When Fe2 Ga3 Mn4 (P-3m1, No. 164) is calculated with r²SCAN+DMFT at 600 K with a fixed double counting, paramagnetic, with an assumed rate for phonons, the electrical resistivity ρ of the paramagnetic phase at 600 K from DMFT is 191 micro-ohm cm and the paramagnetic DMFT Seebeck coefficient at 600 K is -3 μV/K.